First-principles data

## Ti₃AlC (R3̄m, #166), Re substituting for Al (ReAl), sublattice concentration 1/7
DFT-PBEsol results
density of states within about 0.4 eV of the Fermi level: 0.590 states/eV per atom

## Pt₃Cu₃Al₂ (Pmmm, #47)
DFT-r2SCAN results
states at the Fermi level per eV per atom of its element (Pt 5d): 0.17
states at the Fermi level per eV per atom of its element (Cu 3d): 0.12
states at the Fermi level per eV per atom of its element (Al 3p): 0.27

## Na₂LiTi₃C₃ (Cmcm, #63), nonmagnetic calculation
DFT-r2SCAN results
density: 2.51 g/cm³
cohesive energy: 4.32 eV/atom
states at Fermi level: 0.386 per eV per atom

## AuTi₂As₃ (P4̄m2, #115)
DFT-HSE06 results
lowest optical phonon at the zone centre (negative if imaginary): 62.67 cm⁻¹